{"formula": "Pb2HgSn3Se6", "sg": "C2/m", "xc": "MN15-L", "remark": "doubtful: the gap is so narrow that the bands may be inverted", "me* [mₑ]": 0.16}
{"formula": "orthorhombic praseodymium orthogallate", "xc": "r2SCAN", "bulk/shear modulus ratio": 2.04, "compressional wave velocity [km s⁻¹]": 6.41, "speed of sound (transverse waves) [km s⁻¹]": 3.50, "Debye velocity [km s⁻¹]": 3.90, "ΘD [K]": 511, "minimum lattice thermal conductivity κ_min [W m-1 K-1]": 1.4}
{"formula": "Mn2FeF6", "sg": "P42/mnm", "xc": "r2SCAN+U", "average on-site harmonic force constant for manganese [N/m]": 163, "average on-site harmonic force constant for iron [N/m]": 184, "average on-site harmonic force constant for fluorine [N/m]": 95}
{"formula": "Co4PdNi", "sg": "P-6m2", "xc": "HSE06", "V/N [Å³/atom]": 12.8}
{"formula": "SrAgAuZn", "sg": "R3m", "xc": "r2SCAN", "plasma energy ħω_p [eV]": 5.86, "rms band velocity at the Fermi level [×10⁵ m/s]": 8.88, "figure of merit ρ0λ [×10⁻¹⁶ Ω m²]": 13.6, "lowest plasma frequency ωp [eV]": 3.62, "maximum plasma frequency [eV]": 6.71, "ρ0λ along the best axis [×10⁻¹⁶ Ω m²]": 10.9}
{"formula": "NdB3O6", "sg": "C2/c", "case": "B vacancy, site 4e at 0 0.78 0.25, in the growth that favours it most", "xc": "r2SCAN with HSE06 band edges", "formation energy in the +3 charge state with the Fermi level at the valence band maximum [eV]": 3.03, "formation energy in the +2 charge state with the Fermi level at the valence band maximum [eV]": 3.09, "formation energy in the +1 charge state with the Fermi level at the valence band maximum [eV]": 3.59, "formation energy in the 0 charge state with the Fermi level at the valence band maximum [eV]": 5.44, "formation energy in the -1 charge state with the Fermi level at the valence band maximum [eV]": 7.10, "formation energy in the -2 charge state with the Fermi level at the valence band maximum [eV]": 8.64}
{"formula": "BaGeO2S", "sg": "Cmcm", "xc": "r2SCAN", "ΔE_hull [meV atom⁻¹]": 74, "cohesive energy Ec [eV atom⁻¹]": 4.97, "mass density [g/cm^3]": 4.51}
{"formula": "Li2Fe2NpO6", "sg": "C2/m", "xc": "r2SCAN+U", "ΔE_hull [meV atom⁻¹]": 188, "mass density [g/cm^3]": 6.15}
{"formula": "K2NiF4-type Sr2ZrO4", "case": "p-type transport", "xc": "HSE06 + SOC", "thermoelectric power (TEP) at 300 K with doping of 1e+18 per cubic centimetre [uV/K]": 631, "thermoelectric power (TEP) at 300 K with doping of 1e+19 per cubic centimetre [uV/K]": 433, "thermoelectric power (TEP) at 300 K with doping of 1e+20 per cubic centimetre [uV/K]": 240, "thermoelectric power (TEP) at 300 K with doping of 1e+21 per cubic centimetre [uV/K]": 79}
{"formula": "TaNb2ReS8", "sg": "Imm2", "xc": "r2SCAN+rVV10", "electronic DOS in a window of about ±0.4 eV centered on the Fermi energy [states/eV per atom]": 0.379}
{"formula": "SrScSi4N7", "sg": "P63mc", "xc": "r2SCAN", "absolute value of eQV_zz/h at the scandium nucleus [MHz]": 1.16, "highest-frequency Sc NQR line [MHz]": 0.248}
{"formula": "ThNCl", "sg": "P4/nmm", "case": "(001) surface", "xc": "the study of adsorption in HSE06 (starting from r2SCAN+rVV10's structures)", "H adsorption energy (HSE06) [eV]": 2.23}